{"compound": "GaInCo2Fe2Ti2", "space_group": "P-4m2, No. 115", "method": "r2SCAN", "average spin moment per Fe atom including induced moments [Bohr magnetons]": 1.49, "average spin moment per Co atom including induced moments [Bohr magnetons]": 0.75}